DFT results

r2SCAN gives Mg2 Pt1 Sn2 [C2/m] a convex hull distance ΔE_hull of 80 meV/atom, an atomization energy per atom of 3.56 eV atom⁻¹, a density of states at the Fermi energy of 0.34 per eV per atom, a γ_bare of 4.05 mJ/(mol K²), a density of 7.26 g/cm^3 and a ΔHf (incl. SOC) of -0.426 eV atom⁻¹.

r2SCAN gives Au1 Ba1 Ge1 In2 [I4mm] a convex hull distance ΔE_hull of 0.0 meV/atom, an atomization energy per atom of 3.43 eV atom⁻¹, a density of states at the Fermi energy of 0.28 per eV per atom, a γ_bare of 3.25 mJ/(mol K²), a density of 8.14 g/cm^3 and a ΔHf (incl. SOC) of -0.612 eV atom⁻¹.

r2SCAN, harmonic gives Ga16 In1 Zr31 [Fmm2] an upper bound over lower bound of the lowest forbidden phonon frequency range (DFT-r2SCAN, 1 if there is none) of 1, a r2SCAN ZPE of 27.9 meV/atom and a r²SCAN-calculated S_vib at 298 K of 1675 J/(mol K).

PBEsol+DMFT gives H6 Ti1 Zn1 [R-3m] a Sommerfeld parameter γ of 7.016 mJ/(mol K²).

r2SCAN gives Ni3Sn4 with zinc occupying 1 out of 9 nickel sites and indium occupying 6 out of 12 tin sites a volume change on formation from the elements of -10.2 %, a ΔHf of -0.198 eV/atom and a ΔE vs. competing phases of 0.025 eV/atom.

r2SCAN predicts that Ge1 Mn2 Mo1 N1 [P4/mmm] has a convex hull distance ΔE_hull of 114 meV/atom, an atomization energy per atom of 4.42 eV atom⁻¹, a density of states at the Fermi energy of 0.55 per eV per atom, a γ_bare of 6.55 mJ/(mol K²) and a density of 7.68 g/cm^3.

r2SCAN+rVV10 predicts that amorphous Zr60Sr40 oxide (remark: a learned potential made the glass) has a vibrational entropy at 300 K of 2.66 k_B per atom and a phonon zero-point energy of 60.3 meV/atom.

r2SCAN with the coupling to phonons predicts that Nb [Im-3m] has an electronic heat capacity coefficient calculated with r2SCAN, after any correction for spin-orbit interaction of 8.49 mJ/(mol K²). Measurements on it find a Sommerfeld coefficient of 7.8 mJ/(mol K²) (bcc).